First-principles data

[r²SCAN] TlNi2Se2 [I4/mmm]: optical absorption per unit volume of a small spherical particle in water between 400 and 700 nm = 17 μm²/μm³, optical absorption per unit volume of a small spherical particle in water between 700 and 1350 nm = 10 μm²/μm³
[r²SCAN] Ca2Ag3Ge2 [C2/m]: optical absorption per unit volume of a small spherical particle in water between 400 and 700 nm = 18 μm²/μm³, optical absorption per unit volume of a small spherical particle in water between 700 and 1350 nm = 5.0 μm²/μm³
[r²SCAN] Ni5RuPt4 [P4/mmm]: optical absorption per unit volume of a small spherical particle in water between 400 and 700 nm = 11 μm²/μm³, optical absorption per unit volume of a small spherical particle in water between 700 and 1350 nm = 2.4 μm²/μm³
[r²SCAN] LaYRh4Si4 [P4/mmm]: optical absorption per unit volume of a small spherical particle in water between 400 and 700 nm = 19 μm²/μm³, optical absorption per unit volume of a small spherical particle in water between 700 and 1350 nm = 5.8 μm²/μm³
[r²SCAN] MnNi4In [F-43m]: optical absorption per unit volume of a small spherical particle in water between 400 and 700 nm = 20 μm²/μm³, optical absorption per unit volume of a small spherical particle in water between 700 and 1350 nm = 4.5 μm²/μm³
[r²SCAN] Nb3Ru3Pd2 [Pmmm]: optical absorption per unit volume of a small spherical particle in water between 400 and 700 nm = 9.1 μm²/μm³, optical absorption per unit volume of a small spherical particle in water between 700 and 1350 nm = 3.3 μm²/μm³
[r²SCAN] Sc2IrAl [P4/mmm]: optical absorption per unit volume of a small spherical particle in water between 400 and 700 nm = 14 μm²/μm³, optical absorption per unit volume of a small spherical particle in water between 700 and 1350 nm = 5.4 μm²/μm³
[r²SCAN] BaPd2Zn2 [I4/mmm]: optical absorption per unit volume of a small spherical particle in water between 400 and 700 nm = 22 μm²/μm³, optical absorption per unit volume of a small spherical particle in water between 700 and 1350 nm = 7.2 μm²/μm³
[r²SCAN] Ca8RhZn2 [C2/m]: optical absorption per unit volume of a small spherical particle in water between 400 and 700 nm = 40 μm²/μm³, optical absorption per unit volume of a small spherical particle in water between 700 and 1350 nm = 7.7 μm²/μm³
[r²SCAN] Pd5Te7 [C2/m]: optical absorption per unit volume of a small spherical particle in water between 400 and 700 nm = 22 μm²/μm³, optical absorption per unit volume of a small spherical particle in water between 700 and 1350 nm = 3.5 μm²/μm³
[r²SCAN] YAg2Au8 [C2/m]: optical absorption per unit volume of a small spherical particle in water between 400 and 700 nm = 24 μm²/μm³, optical absorption per unit volume of a small spherical particle in water between 700 and 1350 nm = 3.3 μm²/μm³
[r²SCAN] Sc8CTe3S3 [R-3m]: optical absorption per unit volume of a small spherical particle in water between 400 and 700 nm = 20 μm²/μm³, optical absorption per unit volume of a small spherical particle in water between 700 and 1350 nm = 9.4 μm²/μm³
[r²SCAN] MgRhSn [P-62m]: optical absorption per unit volume of a small spherical particle in water between 400 and 700 nm = 23 μm²/μm³, optical absorption per unit volume of a small spherical particle in water between 700 and 1350 nm = 5.8 μm²/μm³
[r²SCAN] KAgF5 [C2/m]: optical absorption per unit volume of a small spherical particle in water between 400 and 700 nm = 33 μm²/μm³, optical absorption per unit volume of a small spherical particle in water between 700 and 1350 nm = 2.2 μm²/μm³
[r²SCAN] ScPdGa2 [Pnma]: optical absorption per unit volume of a small spherical particle in water between 400 and 700 nm = 14 μm²/μm³, optical absorption per unit volume of a small spherical particle in water between 700 and 1350 nm = 4.8 μm²/μm³
[r²SCAN] MoFe2Ni [I-4m2]: optical absorption per unit volume of a small spherical particle in water between 400 and 700 nm = 7.1 μm²/μm³, optical absorption per unit volume of a small spherical particle in water between 700 and 1350 nm = 3.4 μm²/μm³
[r²SCAN] Pd7AgSb2 [I4/mmm]: optical absorption per unit volume of a small spherical particle in water between 400 and 700 nm = 20 μm²/μm³, optical absorption per unit volume of a small spherical particle in water between 700 and 1350 nm = 5.3 μm²/μm³
[r²SCAN] GdPt2Si2 [P4/nmm]: optical absorption per unit volume of a small spherical particle in water between 400 and 700 nm = 21 μm²/μm³, optical absorption per unit volume of a small spherical particle in water between 700 and 1350 nm = 7.7 μm²/μm³
[r²SCAN] Ag9In2Ga [P4/mmm]: optical absorption per unit volume of a small spherical particle in water between 400 and 700 nm = 23 μm²/μm³, optical absorption per unit volume of a small spherical particle in water between 700 and 1350 nm = 1.5 μm²/μm³
[r²SCAN] Ti3Ni12Sb [P4/mmm]: optical absorption per unit volume of a small spherical particle in water between 400 and 700 nm = 9.1 μm²/μm³, optical absorption per unit volume of a small spherical particle in water between 700 and 1350 nm = 2.3 μm²/μm³
[r²SCAN] CuIn8 [I4/mmm]: optical absorption per unit volume of a small spherical particle in water between 400 and 700 nm = 3.9 μm²/μm³, optical absorption per unit volume of a small spherical particle in water between 700 and 1350 nm = 0.92 μm²/μm³
[r²SCAN] Li4Sr2PbSn [Pmm2]: optical absorption per unit volume of a small spherical particle in water between 400 and 700 nm = 15 μm²/μm³, optical absorption per unit volume of a small spherical particle in water between 700 and 1350 nm = 1.2 μm²/μm³
[r²SCAN] Ba2Mg6CuZn [Fm-3m]: optical absorption per unit volume of a small spherical particle in water between 400 and 700 nm = 18 μm²/μm³, optical absorption per unit volume of a small spherical particle in water between 700 and 1350 nm = 4.9 μm²/μm³
[r²SCAN] Y2Rh5Ge2Bi [P4/mbm]: optical absorption per unit volume of a small spherical particle in water between 400 and 700 nm = 15 μm²/μm³, optical absorption per unit volume of a small spherical particle in water between 700 and 1350 nm = 5.7 μm²/μm³
[r²SCAN] ScMgB4 [Immm]: optical absorption per unit volume of a small spherical particle in water between 400 and 700 nm = 14 μm²/μm³, optical absorption per unit volume of a small spherical particle in water between 700 and 1350 nm = 6.2 μm²/μm³
[r²SCAN] YRhSn3 [I4mm]: optical absorption per unit volume of a small spherical particle in water between 400 and 700 nm = 13 μm²/μm³, optical absorption per unit volume of a small spherical particle in water between 700 and 1350 nm = 3.8 μm²/μm³
[r²SCAN] ordered Ta0.75Nb0.25V2 [P3m1]: optical absorption per unit volume of a small spherical particle in water between 400 and 700 nm = 9.3 μm²/μm³, optical absorption per unit volume of a small spherical particle in water between 700 and 1350 nm = 3.0 μm²/μm³
[r²SCAN] Cs4Au3As [Pmm2]: optical absorption per unit volume of a small spherical particle in water between 400 and 700 nm = 10 μm²/μm³, optical absorption per unit volume of a small spherical particle in water between 700 and 1350 nm = 1.7 μm²/μm³
[r²SCAN] Co3Ga2Ge2 [Immm]: optical absorption per unit volume of a small spherical particle in water between 400 and 700 nm = 16 μm²/μm³, optical absorption per unit volume of a small spherical particle in water between 700 and 1350 nm = 7.3 μm²/μm³
[r²SCAN] ZrTa2Al [P4mm]: optical absorption per unit volume of a small spherical particle in water between 400 and 700 nm = 11 μm²/μm³, optical absorption per unit volume of a small spherical particle in water between 700 and 1350 nm = 4.4 μm²/μm³
[r²SCAN] Hf2NbPd [P4/mmm]: optical absorption per unit volume of a small spherical particle in water between 400 and 700 nm = 18 μm²/μm³, optical absorption per unit volume of a small spherical particle in water between 700 and 1350 nm = 4.5 μm²/μm³
[r²SCAN] MgRuRhSb [F-43m]: optical absorption per unit volume of a small spherical particle in water between 400 and 700 nm = 15 μm²/μm³, optical absorption per unit volume of a small spherical particle in water between 700 and 1350 nm = 5.3 μm²/μm³